Calculated properties

At the r2SCAN level, NiPb2O3F in P4/nmm shows a density of states within about 0.4 eV of the Fermi level of 0.229 states/eV per atom, a spin polarisation near the Fermi level of 54.70 % and a largest spin moment on one atom of 1.065 μB.